| crystal | space group | system | functional | remark | result | observed |
|---|---|---|---|---|---|---|
| Fe3Pd | C2/m | - | EAM (force field) | - | Voigt–Reuss–Hill shear modulus 44.57 GPa; modulus of elasticity (Hill average) 121.2 GPa; polycrystalline Poisson's ratio ν (Hill average) 0.359; polycrystalline P-wave velocity 4.742 km s⁻¹; S-wave velocity of the polycrystalline material 2.223 km s⁻¹; Debye temperature derived from elastic moduli 320.1 K | - |
| ordered Ga0.5Al0.5P | P3m1 | under biaxial strain of +1% in the (0001) plane | DFT-PBEsol | - | Voigt–Reuss–Hill shear modulus 47.35 GPa; modulus of elasticity (Hill average) 118.7 GPa; single-crystal elastic constant C11 148.2 GPa; single-crystal elastic constant C12 51.17 GPa; single-crystal elastic constant C13 37.28 GPa | - |
| SrPbSe2 | P4/mmm | - | DFT-PBEsol | - | Voigt–Reuss–Hill shear modulus 26.69 GPa; modulus of elasticity (Hill average) 67.72 GPa; max. Γ phonon freq. (computed cell) 155.4 cm-1; polycrystalline Poisson's ratio ν (Hill average) 0.269; polycrystalline P-wave velocity 3.617 km s⁻¹; S-wave velocity of the polycrystalline material 2.034 km s⁻¹ | - |
| SrGaGeH | P3m1 | under biaxial strain of +3% in the (0001) plane | DFT-PBEsol | - | Voigt–Reuss–Hill shear modulus 38.00 GPa; modulus of elasticity (Hill average) 87.32 GPa; single-crystal elastic constant C11 112.7 GPa; single-crystal elastic constant C12 19.27 GPa; single-crystal elastic constant C13 17.45 GPa; single-crystal elastic constant C33 57.61 GPa | - |
| body-centered tetragonal In | - | - | PET-OMAD-S (machine-learned potential) | doubtful: it relaxed to a cell whose proportions differ from the given one's by over 8% | Voigt–Reuss–Hill shear modulus 5.58 GPa; modulus of elasticity (Hill average) 16.02 GPa; single-crystal elastic constant C11 55.00 GPa; single-crystal elastic constant C12 28.62 GPa; single-crystal elastic constant C13 41.47 GPa; single-crystal elastic constant C33 45.65 GPa | shear modulus 3.68 GPa (A6), Young's modulus 10.7 GPa (298 K), C11 44.5 GPa (single crystal, 293 K), C12 39.5 GPa (single crystal, 293 K), C13 40.5 GPa (single crystal, 293 K), C33 44.4 GPa (single crystal, 293 K) |
| ordered Al0.75In0.25 | Pm-3m | - | PET-OMAD-S (machine-learned potential) | - | Voigt–Reuss–Hill shear modulus 16.73 GPa; modulus of elasticity (Hill average) 46.23 GPa; max. Γ phonon freq. (computed cell) 228.0 cm-1; alloy formation energy referenced to the Fm-3m phases of aluminum and indium 132.5 meV atom⁻¹; polycrystalline Poisson's ratio ν (Hill average) 0.382; polycrystalline P-wave velocity 4.479 km s⁻¹ | - |
| cooperite (PtS) | - | - | DFT-PBEsol | - | Voigt–Reuss–Hill shear modulus 33.79 GPa; modulus of elasticity (Hill average) 94.31 GPa; single-crystal elastic constant C11 212.7 GPa; single-crystal elastic constant C12 66.41 GPa; single-crystal elastic constant C13 140.7 GPa | - |
| rock-salt SrS | Fm-3m | at a pressure of 3 GPa | DFT-PBEsol | - | Voigt–Reuss–Hill shear modulus 38.07 GPa; modulus of elasticity (Hill average) 95.79 GPa; single-crystal elastic constant C11 155.1 GPa; single-crystal elastic constant C12 21.37 GPa; single-crystal elastic constant C44 25.63 GPa | - |
| delafossite LaCuO2 | R-3m | - | DFT-PBEsol | - | Voigt–Reuss–Hill shear modulus 26.92 GPa; modulus of elasticity (Hill average) 74.66 GPa; single-crystal elastic constant C11 165.4 GPa; single-crystal elastic constant C12 71.56 GPa; single-crystal elastic constant C13 79.56 GPa | - |
| ordered Ta0.5Nb0.5N | P-6m2 | - | DFT-r2SCAN | - | Voigt–Reuss–Hill shear modulus 245.0 GPa; modulus of elasticity (Hill average) 594.8 GPa; single-crystal elastic constant C11 645.0 GPa; single-crystal elastic constant C12 209.1 GPa; single-crystal elastic constant C13 144.8 GPa; single-crystal elastic constant C33 839.3 GPa | - |
| GaAl2P2N | Cm | - | PET-OMat-S (machine-learned potential) | - | Voigt–Reuss–Hill shear modulus 57.96 GPa; modulus of elasticity (Hill average) 145.6 GPa; polycrystalline Poisson's ratio ν (Hill average) 0.256; estimated Vickers hardness (empirical correlation) 8.751 GPa; polycrystalline P-wave velocity 7.350 km s⁻¹; S-wave velocity of the polycrystalline material 4.209 km s⁻¹ | - |
| Ga2AlP3 | I-4m2 | - | DFT-PBEsol | - | Voigt–Reuss–Hill shear modulus 50.44 GPa; modulus of elasticity (Hill average) 126.4 GPa; single-crystal elastic constant C11 162.4 GPa; single-crystal elastic constant C12 31.93 GPa; single-crystal elastic constant C13 61.97 GPa | - |